Simulation summary

formula & space group & method & result \\
\hline
C5Pb2Si5Sn2 & R3m, no. 160 & PBEsol & cell volume (hexagonal axes) 699.0 Å³; number of formula units Z 3 \\
HO3RbSe & P-1, no. 2 & r2SCAN & cell volume (Z = 2) 188.9 Å³ \\
Al2GaO6Sc & R3, no. 146 & PBEsol & cell volume (hexagonal axes) 290.0 Å³; number of formula units Z 3 \\
ordered Cs0.25K0.5Li0.25Cl & Cmmm, no. 65 & rev-vdW-DF2 & cell volume 470.5 Å³; number of atoms in the cell 16 \\
Ga3Gd2Ge4 & Cmce, no. 64 & PBE+U & cell volume (36 atoms) 739.1 Å³; volume per atom 20.53 Å³ \\
AlFe14Zn & P4/mmm, no. 123 & r2SCAN & cell volume (16 atoms) 190.4 Å³ \\
HgPbSeTe & Pmm2, no. 25 & PET-OMat-S (machine-learned potential) & cell volume (Z = 1) 155.8 Å³ \\
Br2FKV & Pnma, no. 62 & r2SCAN & cell volume (20 atoms) 509.2 Å³; volume per atom 25.46 Å³ \\
PtSi4Ti3 & Pm, no. 6 & r2SCAN & cell volume 118.0 Å³; number of atoms in the cell 8 \\
C4HfTi3 & Pmmm, no. 47 & r2SCAN & cell volume 90.69 Å³; number of formula units Z 1 \\
ordered Au2As2.5P0.5 & Cm, no. 8 & PET-OMat-S (machine-learned potential) & cell volume 453.0 Å³; number of atoms in the cell 20 \\
La2NaO5STa & Pc, no. 7 & PBEsol & cell volume (20 atoms) 326.7 Å³ \\
Si2TiZr & Pmc21, no. 26 & PET-OMAD-S (machine-learned potential) & cell volume 128.1 Å³; number of formula units Z 2 \\
kochkarite (PbBi4Te7) & P-3m1 & HSE06+D3 & cell volume 388.8 Å³; number of atoms in the cell 12 \\
ordered Mo0.5W0.5S3 & P4cc, no. 103 & rev-vdW-DF2 & cell volume 387.5 Å³; number of atoms in the cell 16 \\
EuGe2-type BaSi2 & - & WC & cell volume (Z = 1) 74.77 Å³ \\